First-principles data

Within r2SCAN meta-GGA, CsO8P2Re [P-3] is found to have a maximum sphere-projected spin moment of 0.93 μ_B.

Nb5S20V3 [Cm] was studied in r²SCAN+rVV10, where its maximum sphere-projected spin moment equals 1.52 μ_B.

AgCa2O6W [P1] was studied in r2SCAN meta-GGA, where its maximum sphere-projected spin moment equals 0.40 μ_B.

Mn4Pd4Pt5 [I4/m] was studied in r2SCAN meta-GGA, where its maximum sphere-projected spin moment equals 4.09 μ_B and its stabilization energy of the best altermagnetic state over the best competing magnetic state equals -30 meV per magnetic atom.

S3TlU [Pm-3m] was studied in r²SCAN+rVV10, where its maximum sphere-projected spin moment equals 1.19 μ_B.

Within r2SCAN meta-GGA, CoY4Zn [C2/c] is found to have a maximum sphere-projected spin moment of 1.13 μ_B.

Within r2SCAN meta-GGA, Al3C3Cr4Y2 [C2/c] is found to have a maximum sphere-projected spin moment of 1.54 μ_B and a stabilization energy of the best altermagnetic state over the best competing magnetic state of -25 meV per magnetic atom.

Mg3Mn4O7 [Immm] was studied in r²SCAN+U, where its maximum sphere-projected spin moment equals 4.21 μ_B.

C10H14ClMnN5O5 [P-1] was studied in r²SCAN+rVV10, where its maximum sphere-projected spin moment equals 4.14 μ_B.

Within r2SCAN meta-GGA, CoGa3Sc3 [C2/m] is found to have a maximum sphere-projected spin moment of 1.24 μ_B.

As2Mg2MnRu [Ibam] was studied in r2SCAN meta-GGA, where its maximum sphere-projected spin moment equals 3.52 μ_B.

TaNbV2O6 [R3] was studied in r²SCAN+U, where its maximum sphere-projected spin moment equals 2.01 μ_B.